Calculated properties

* Ca2MgZn3Ge4 (space group P-4m2): DFT (r2SCAN) bulk modulus 65 GPa
* Cs2Ce2CrSe6 (space group C2/m): r2SCAN+rVV10 band centre from the Fermi level (filled shells, Cr 3d) -2.34 eV, electrons per atom (filled shells, Se 4p) 4.7, band centre from the Fermi level (filled shells, Se 4p) -2.26 eV